Simulation summary

According to r2SCAN+rVV10 with HSE06 band edges, C on O's site in WO(P2O7) [C2/m] (site 8j at 0.11 0.26 0.11) (remark: further charges may be stable) has a (+4/+2) CTL above the VBM of 2.19 eV, a (+4/+2) CTL below the CBM of 1.40 eV, a (+2/+1) CTL above the VBM of 2.22 eV, a (+2/+1) CTL below the CBM of 1.38 eV, a (+1/0) CTL above the VBM of 2.33 eV and a (+1/0) CTL below the CBM of 1.27 eV.
According to r²SCAN, a Ga-on-Zn antisite (Ga$_{\mathrm{Zn}}$) in a-In$_{0.1429}$Ga$_{0.1429}$Zn$_{0.1429}$O$_{0.5714}$ (mean across sites) (remark: the same calculation in HSE06 failed its lab check; a learned potential made the glass; only 1 of 6 sites gave a value) has a (+1/-1) CTL above the VBM of 2.15 eV.
At the r2SCAN with HSE06 band edges level, fluorine substituting for oxygen (F_{O}) in monoclinic RbLiMoO4 [Cc, no. 9] (site 4a at 0.24 0.21 0.57) shows a (+1/0) CTL above the VBM of 3.92 eV, a (+1/0) CTL below the CBM of 2.22 eV, a (0/-1) CTL above the VBM of 5.46 eV and a (0/-1) CTL below the CBM of 0.67 eV.
At the HSE06 level, nickel substituting for vanadium (Ni_{V}) in monoclinic V2O5 [C2/m, no. 12] (remark: further charges may be stable) shows a (-1/-2) CTL above the VBM of 2.36 eV and a (-1/-2) CTL below the CBM of 0.78 eV.
At the r2SCAN+rVV10 with HSE06 band edges level, antisite selenium on the zinc sublattice (Se_{Zn}) in orthorhombic MgZnSe2 [Pmc2_1, no. 26] (remark: further charges may be stable) shows a (+2/+1) CTL above the VBM of 0.28 eV, a (+2/+1) CTL below the CBM of 2.73 eV, a (+1/0) CTL above the VBM of 0.71 eV, a (+1/0) CTL below the CBM of 2.29 eV, a (0/-2) CTL above the VBM of 1.80 eV and a (0/-2) CTL below the CBM of 1.20 eV.
According to r2SCAN with HSE06 band edges, N on O's site in Ba4RhSbO8 [Cmmm] (site 8o at 0.25 0 0.26) has a (+1/0) CTL above the VBM of 0.97 eV, a (+1/0) CTL below the CBM of 0.87 eV, a (0/-1) CTL above the VBM of 1.60 eV and a (0/-1) CTL below the CBM of 0.24 eV.
At the r2SCAN with HSE06 band edges level, magnesium substituting for copper (Mg_{Cu}) in hexagonal SrCuAs [P6_3/mmc, no. 194] shows a (+1/0) CTL above the VBM of 0.51 eV and a (+1/0) CTL below the CBM of 0.03 eV.
According to DD-RSH-CAM, a fluorine monovacancy (V_{F}) in rhombohedral ThNF [R-3m, no. 166] has a (+1/0) CTL above the VBM of 2.50 eV, a (+1/0) CTL below the CBM of 1.43 eV, a (0/-1) CTL above the VBM of 3.32 eV and a (0/-1) CTL below the CBM of 0.61 eV.
According to r2SCAN with HSE06 band edges, Cl on O's site in ScVO2(SeO3)2 [P21/c] (site 4e at 0.42 0.06 0.13) has a (+1/0) CTL above the VBM of 1.84 eV and a (+1/0) CTL below the CBM of 2.12 eV.
According to HSE06, nitrogen substituting for oxygen (N_{O}) in monoclinic Ba2WO3F4 [Cc, no. 9] (site 4a at 0.37 0.06 0.79) (remark: further charges may be stable) has a (+3/+1) CTL above the VBM of 1.99 eV, a (+3/+1) CTL below the CBM of 3.30 eV, a (+1/-1) CTL above the VBM of 2.29 eV and a (+1/-1) CTL below the CBM of 3.00 eV.
According to HSE06, Ti on Ta's site in ScTaO4 [Pnc2] has a (+2/+1) CTL above the VBM of 0.52 eV, a (+2/+1) CTL below the CBM of 4.72 eV, a (+1/0) CTL above the VBM of 0.96 eV, a (+1/0) CTL below the CBM of 4.28 eV, a (0/-1) CTL above the VBM of 1.09 eV and a (0/-1) CTL below the CBM of 4.15 eV.
According to DD-RSH-CAM, Sn on In's site in Ba2InGaO5 [Imma] has a (+1/0) CTL above the VBM of 4.11 eV and a (+1/0) CTL below the CBM of 0.01 eV.
According to r2SCAN with HSE06 band edges, selenium substituting for arsenic (Se_{As}) in monoclinic Ca3Ge2As4 [P2_1/c, no. 14] (site 4e at 0.0 0.56 0.75) (remark: further charges may be stable) has a (+1/-1) CTL above the VBM of 1.02 eV and a (+1/-1) CTL below the CBM of 0.20 eV.
At the HSE06 level, a native oxygen interstitial (O_{i}) in columbite-type MgV2O6 shows a (+2/+1) CTL above the VBM of 1.17 eV, a (+2/+1) CTL below the CBM of 2.40 eV, a (+1/0) CTL above the VBM of 1.59 eV and a (+1/0) CTL below the CBM of 1.97 eV.
According to r2SCAN+rVV10 with HSE06 band edges, niobium substituting for tin (Nb_{Sn}) in CdI2-type SnSe2 has a (+1/0) CTL above the VBM of 0.70 eV, a (+1/0) CTL below the CBM of 0.60 eV, a (0/-1) CTL above the VBM of 1.23 eV and a (0/-1) CTL below the CBM of 0.07 eV.
According to r2SCAN with HSE06 band edges, nitrogen substituting for oxygen (N_{O}) in orthorhombic SnB4O7 [Pmn2_1, no. 31] (site 4b at 0.22 0.87 0.27) (remark: further charges may be stable) has a (0/-1) CTL above the VBM of 1.13 eV and a (0/-1) CTL below the CBM of 3.66 eV.
According to HSE06, a calcium monovacancy (V_{Ca}) in triclinic Ca4P6O19 [P-1, no. 2] (site 2i at 0.19 0.01 0.63) (remark: further charges may be stable) has a (0/-1) CTL above the VBM of 1.50 eV, a (0/-1) CTL below the CBM of 5.93 eV, a (-1/-2) CTL above the VBM of 1.61 eV and a (-1/-2) CTL below the CBM of 5.82 eV.
At the r²SCAN level, a defect pair of phosphorus substituting for silicon and chlorine substituting for carbon (P_{Si}–Cl_{C}) in 4H-SiC shows a (+3/+2) CTL above the VBM of 0.44 eV, a (+2/+1) CTL above the VBM of 1.78 eV, a (+1/0) CTL above the VBM of 2.12 eV and a (0/-1) CTL above the VBM of 2.63 eV.
At the DD-RSH-CAM level, fluorine substituting for selenium (F_{Se}) in hexagonal Zr2N2Se [P6_3/mmc, no. 194] shows a (+1/0) CTL above the VBM of 1.19 eV and a (+1/0) CTL below the CBM of 0.01 eV.
According to HSE06, tungsten substituting for tantalum (W_{Ta}) in monoclinic SrLaMgTaO6 [Pc, no. 7] has a (+1/0) CTL above the VBM of 3.88 eV, a (+1/0) CTL below the CBM of 1.92 eV, a (0/-1) CTL above the VBM of 4.41 eV, a (0/-1) CTL below the CBM of 1.39 eV, a (-1/-2) CTL above the VBM of 4.97 eV and a (-1/-2) CTL below the CBM of 0.83 eV.
At the HSE06 level, a defect pair of yttrium substituting for titanium and fluorine substituting for oxygen (Y_{Ti}–F_{O}) in anatase (TiO2) shows a (+1/0) CTL above the VBM of 0.84 eV and a (+1/0) CTL below the CBM of 2.80 eV.
At the DD-RSH-CAM level, a selenium monovacancy (V_{Se}) in tetragonal Zn5TeSe4 [I-4m2, no. 119] (site 4f at 0 0.5 0.65) (remark: further charges may be stable) shows a (+2/0) CTL above the VBM of 1.39 eV and a (+2/0) CTL below the CBM of 1.22 eV.
According to DD-RSH-CAM, N on O's site in Ag2InAlO4 [P-3m1] (site 2d at 1/3 2/3 0.09) (remark: further charges may be stable) has a (0/-1) CTL above the VBM of 1.67 eV and a (0/-1) CTL below the CBM of 1.09 eV.
At the PBE0 level, a native fluorine interstitial (F_{i}) in fluorite CaF2 (remark: the host may rearrange around F_i(+1)) shows a (+1/0) CTL above the VBM of 1.16 eV.
At the HSE06 level, sodium substituting for strontium (Na_{Sr}) in trigonal Sr2MgH6 [P-3m1, no. 164] shows a (+1/-1) CTL above the VBM of 1.33 eV and a (+1/-1) CTL below the CBM of 2.39 eV.
According to r2SCAN with HSE06 band edges, interstitial Dy in DyOF [R-3m] (remark: 4f levels left out) has a (0/-1) CTL above the VBM of 5.83 eV and a (0/-1) CTL below the CBM of 0.83 eV.
According to HSE06, an oxygen monovacancy (V_{O}) in rhombohedral La2MgNiO6 [R-3, no. 148] (remark: further charges may be stable) has a (+2/+1) CTL above the VBM of 0.55 eV and a (+2/+1) CTL below the CBM of 2.13 eV.
According to DD-RSH-CAM, a native gallium interstitial (Ga_{i}) in triclinic Ga7AlO12 [P-1, no. 2] has a (+3/+1) CTL above the VBM of 4.97 eV and a (+3/+1) CTL below the CBM of 0.98 eV.
At the DD-RSH-CAM level, Li on Hg's site in Mg2HgS3 [Fdd2] shows a (+1/-1) CTL above the VBM of 1.22 eV and a (+1/-1) CTL below the CBM of 2.27 eV.
At the r2SCAN with HSE06 band edges level, an arsenic monovacancy (V_{As}) in tetragonal ZnAs2 [P4_32_12, no. 96] (site 8b at 0.0 0.98 0.87) shows a (+1/0) CTL above the VBM of 0.48 eV, a (+1/0) CTL below the CBM of 1.25 eV, a (0/-1) CTL above the VBM of 0.96 eV and a (0/-1) CTL below the CBM of 0.77 eV.
At the r2SCAN with HSE06 band edges level, antisite sodium on the rhodium sublattice (Na_{Rh}) in orthorhombic NaRhZrO4 [Imma, no. 74] (remark: further charges may be stable) shows a (-1/-2) CTL above the VBM of 0.88 eV and a (-1/-2) CTL below the CBM of 2.20 eV.
According to r2SCAN with HSE06 band edges, niobium substituting for hafnium (Nb_{Hf}) in tetragonal Ba2HfO4 [I4/mmm, no. 139] has a (0/-1) CTL above the VBM of 4.45 eV, a (-1/-2) CTL above the VBM of 4.82 eV and a (-1/-2) CTL below the CBM of 0.03 eV.